Computed values

crystal, symmetry, case, method, MLIP-predicted mean relative line width of the phonon modes at 300 K from the Peierls-Boltzmann equation [%], "κ_C/(κ_P + κ_C) at 300 K (phonon BTE, ML potential) [%]", four-phonon scattering rate normalized to the total rate for heat-carrying phonons at 300 K (BTE with MLP force constants) [%], "phonon mean-free-path at a normalised accumulated thermal conductivity of 0.5 at 300 K (Peierls–Boltzmann equation, ML interatomic potential) [nm]"
CoNiO6Sm2, P21/c, temperature: 300, "Boltzmann equation in PET-OMat, on a structure that the potential relaxed and DFT didn't", 2.30, 8.72, 3.2, 38.9